Simulation summary

* CoTaSi2 in Cmce: PET-MAD, harmonic, at constant volume, on a structure that the potential relaxed and DFT didn't MLIP harmonic CV(298 K) 87.2 J/(mol K)
* Zr5Pt3 in P63/mcm: a learned potential, harmonic, at constant volume, without any electrons' part, on a structure that the potential relaxed and DFT didn't MLIP harmonic CV(298 K) 192.0 J/(mol K)
* 2H-molybdenum diselenide (MoSe2): a learned potential, harmonic, at constant volume, on a structure that the potential relaxed and DFT didn't MLIP harmonic CV(298 K) 68.1 J/(mol K); vs expt.: heat capacity = 70.6 J/(mol K) (298.15 K)
* AlVO3 in R-3: a learned potential, harmonic, at constant volume, without any electrons' part, on a structure that the potential relaxed and DFT didn't MLIP harmonic CV(298 K) 86.5 J/(mol K)
* TiLi2S3 in R-3: PET-MAD, harmonic, at constant volume, on a structure that the potential relaxed and DFT didn't MLIP harmonic CV(298 K) 133.2 J/(mol K)
* Mn3Na4Sb2O10 in P-1: a learned potential, harmonic, at constant volume, without any electrons' part, on a structure that the potential relaxed and DFT didn't MLIP harmonic CV(298 K) 376 J/(mol K)
* CrSi3 in Pmma: PET-OMat, harmonic, at constant volume, on a structure that the potential relaxed and DFT didn't MLIP harmonic CV(298 K) 82.4 J/(mol K)
* Al2VO5 in Cmcm: a learned potential, harmonic, at constant volume, without any electrons' part, on a structure that the potential relaxed and DFT didn't MLIP harmonic CV(298 K) 132.8 J/(mol K)
* SnYSr2N3 in P2_1/m: PET-MAD, harmonic, at constant volume, on a structure that the potential relaxed and DFT didn't MLIP harmonic CV(298 K) 151.2 J/(mol K)
* Sc4Si3 in C2/c: PET-OMat, harmonic, at constant volume, on a structure that the potential relaxed and DFT didn't MLIP harmonic CV(298 K) 158.2 J/(mol K)
* SnY2BaSe6 in C2/m: PET-MAD, harmonic, at constant volume, on a structure that the potential relaxed and DFT didn't MLIP harmonic CV(298 K) 241 J/(mol K)
* Sc2SbTe5 in Pm: PET-MAD, harmonic, at constant volume, on a structure that the potential relaxed and DFT didn't MLIP harmonic CV(298 K) 193.6 J/(mol K)
* PdBa2 in Pnma: a learned potential, harmonic, at constant volume, on a structure that the potential relaxed and DFT didn't MLIP harmonic CV(298 K) 74.1 J/(mol K)
* Mo5O12 in Pbcn: a learned potential, harmonic, at constant volume, without any electrons' part, on a structure that the potential relaxed and DFT didn't MLIP harmonic CV(298 K) 314 J/(mol K)
* Ba9Sn5Br16 in R-3m: a learned potential, harmonic, at constant volume, without any electrons' part, on a structure that the potential relaxed and DFT didn't MLIP harmonic CV(298 K) 735 J/(mol K)
* Ta2ZrC2 in R-3m: a learned potential, harmonic, at constant volume, without any electrons' part, on a structure that the potential relaxed and DFT didn't MLIP harmonic CV(298 K) 95.0 J/(mol K)